At the r²SCAN level, Ta2NiH2 [I-4] shows a formation enthalpy of -0.17 eV/atom.

According to GGA-PBE, CdHgSSe [P3m1] (+2% equibiaxial strain in (0001)) has a lowest optical-branch frequency at the BZ center (negative for an imaginary mode) of 31.29 cm-1.

At the r²SCAN+rVV10 level, Bi3BrO4 [P4/mmm] shows a D_calc of 8.97 g/cc, an energy relative to competing phases of -8 meV per atom and a cohesive energy of 3.92 eV/atom.

According to r²SCAN, Al4Lu3Pd2 [P-62m] has a formation enthalpy of -0.73 eV/atom.

At the r²SCAN level, RhNb3Se6 [P6322] shows an average volume per atom of 19.9 Å3/atom.

At the RPBE level, α-lithium metaaluminate (uniaxially strained by -1.5% along [0001]) shows a low-frequency dielectric constant of 12.8.

At the PET-OMAD-S (machine-learned potential) level, SiZr3 [Pm-3m] shows a formation enthalpy of -0.48 eV/atom. Measurements on SiZr3 (P42/n) find a formation enthalpy of -52 kcal/mol, or -0.564 eV/atom (single crystal, 298.15 K).

At the G0W0@r²SCAN (with r²SCAN's spin-orbit coupling added) level, Ge2I2Te [P-3m1] shows a calculated G0W0+SOC direct band gap of 1.53 eV and a calculated energy difference between the lowest direct and fundamental quasiparticle gaps (G₀W₀ including spin–orbit coupling) of 0.00 eV.

At the GGA-PBEsol level, CdCN2 [R-3m] (at 5 GPa) shows a change in cell volume of -4.834 %.

According to r²SCAN, ilmenite sodium metaniobate has a shear elastic modulus of 43.5 GPa and an E of 112 GPa.

According to HSE, F6Tl2Zr [P-3m1] has a calculated Eg (direct) of 6.24 eV.

At the r²SCAN+rVV10 level, BFHf [P-3m1] shows an average volume per atom of 11.6 Å3/atom.

According to PBEsol0, CuAu-ordered AlGaN2 [P-4m2] (1 + 1 superlattice) has a calculated band gap of 4.79 eV.

According to SevenNet-l3i5 (machine-learned potential), Hf8Al3Ga [P422] has an average volume per atom of 20.2 Å3/atom.

According to r²SCAN, AuCu3-type Pt3Y has a D_calc of 16.28 g/cc, a cohesive energy of 6.33 eV/atom and a D(EF) of 0.718 per eV per atom.

According to r²SCAN+rVV10, AgBaLiS2 [P3m1] has a formation enthalpy of -1.45 eV/atom.